MnCoNiIn (space group F-43m) / DFT (r2SCAN) / interband ε2 at 0.5 eV: 12 / interband ε2 at 0.75 eV: 1.7 / interband ε2 at 1 eV: 3.2 / interband ε2 at 1.25 eV: 9.4 / interband ε2 at 1.5 eV: 15 / interband ε2 at 2 eV: 18
monoclinic Ba3Zn2In4 (space group No. 12) / DFT (r2SCAN) / interband ε2 at 3 eV: 14 / interband ε2 at 5 eV: 3.6
tetragonal Ca2RhPt3Sn4 (space group No. 115) / DFT (r2SCAN) / interband ε2 at 3 eV: 7.3 / interband ε2 at 5 eV: 6.8
tetragonal La2Ni3ZnSn4 (space group No. 115) / DFT (r2SCAN) / interband ε2 at 3 eV: 12 / interband ε2 at 5 eV: 8.4
orthorhombic Sc2PtAu (space group No. 38) / DFT (r2SCAN) / interband ε2 at 3 eV: 9.2 / interband ε2 at 5 eV: 9.5
orthorhombic EuCuIn4 (space group No. 63) / DFT (r2SCAN) / interband ε2 at 3 eV: 12 / interband ε2 at 5 eV: 4.4
cubic PdPtCuAl (space group No. 216) / DFT (r2SCAN) / interband ε2 at 0.5 eV: 69 / interband ε2 at 0.75 eV: 24 / interband ε2 at 1 eV: 9.9 / interband ε2 at 1.25 eV: 7.8 / interband ε2 at 1.5 eV: 11 / interband ε2 at 2 eV: 12
tetragonal Y5RuAu4 (space group No. 123) / DFT (r2SCAN) / interband ε2 at 3 eV: 6.6 / interband ε2 at 5 eV: 8.3
tetragonal Ba2AgZn4In3 (space group No. 115) / DFT (r2SCAN) / interband ε2 at 0.5 eV: 73 / interband ε2 at 0.75 eV: 44 / interband ε2 at 1 eV: 34 / interband ε2 at 1.25 eV: 22 / interband ε2 at 1.5 eV: 20 / interband ε2 at 2 eV: 19
hexagonal HfNiCuAl (space group No. 187) / DFT (r2SCAN) / interband ε2 at 3 eV: 16 / interband ε2 at 5 eV: 10
monoclinic Ti2TaC2 (space group No. 15) / DFT (r2SCAN) / interband ε2 at 3 eV: 12 / interband ε2 at 5 eV: 11
orthorhombic Ca2Ag3Al5 (space group No. 72) / DFT (r2SCAN) / interband ε2 at 3 eV: 13 / interband ε2 at 5 eV: 4.1
tetragonal Sr2MnO3Cl (space group No. 129) / r²SCAN+U / interband ε2 at 3 eV: 0.28 / interband ε2 at 5 eV: 1.8
orthorhombic Pd2Cu2Zn7 (space group No. 44) / DFT (r2SCAN) / interband ε2 at 0.5 eV: 70 / interband ε2 at 0.75 eV: 51 / interband ε2 at 1 eV: 32 / interband ε2 at 1.25 eV: 21 / interband ε2 at 1.5 eV: 18 / interband ε2 at 2 eV: 12
Hf5Zr2Co2Pd (space group P4/mbm) / DFT (r2SCAN) / interband ε2 at 0.5 eV: 94 / interband ε2 at 0.75 eV: 52 / interband ε2 at 1 eV: 36 / interband ε2 at 1.25 eV: 24 / interband ε2 at 1.5 eV: 18 / interband ε2 at 2 eV: 21
monoclinic Pd2ZrTe3 (space group No. 11) / r²SCAN+rVV10 / interband ε2 at 0.5 eV: 44 / interband ε2 at 0.75 eV: 24 / interband ε2 at 1 eV: 12 / interband ε2 at 1.25 eV: 8.3 / interband ε2 at 1.5 eV: 5.7 / interband ε2 at 2 eV: 6.6
tetragonal CaInP (space group No. 129) / r²SCAN+rVV10 / interband ε2 at 3 eV: 7.1 / interband ε2 at 5 eV: 8.6
trigonal Sc10Ge6C (space group No. 162) / DFT (r2SCAN) / interband ε2 at 0.5 eV: 25 / interband ε2 at 0.75 eV: 23 / interband ε2 at 1 eV: 23 / interband ε2 at 1.25 eV: 24 / interband ε2 at 1.5 eV: 22 / interband ε2 at 2 eV: 16
orthorhombic La3As2Se (space group No. 71) / r²SCAN+rVV10 / interband ε2 at 0.5 eV: 0.72 / interband ε2 at 0.75 eV: 0.22 / interband ε2 at 1 eV: 0.12 / interband ε2 at 1.25 eV: 0.09 / interband ε2 at 1.5 eV: 0.08 / interband ε2 at 2 eV: 4.2
tetragonal La2Rh3PdSi4 (space group No. 115) / DFT (r2SCAN) / interband ε2 at 0.5 eV: 70 / interband ε2 at 0.75 eV: 57 / interband ε2 at 1 eV: 38 / interband ε2 at 1.25 eV: 24 / interband ε2 at 1.5 eV: 15 / interband ε2 at 2 eV: 12
tetragonal Sc3TaRh4 (space group No. 123) / DFT (r2SCAN) / interband ε2 at 3 eV: 9.6 / interband ε2 at 5 eV: 13
Ba5Si3F (space group I4/mcm) / DFT (r2SCAN) / interband ε2 at 3 eV: 7.9 / interband ε2 at 5 eV: 5.2
La2GaSi2 (space group C2/m) / DFT (r2SCAN) / interband ε2 at 3 eV: 14 / interband ε2 at 5 eV: 8.6
ScRh5Al4 (space group P4/mmm) / DFT (r2SCAN) / interband ε2 at 3 eV: 11 / interband ε2 at 5 eV: 8.0